DFT results

1. Hf3TiC2As2 (space group P3m1): r2SCAN wavelength (dip in reflectance) 440 nm, reflectance (dip in reflectance) 40 %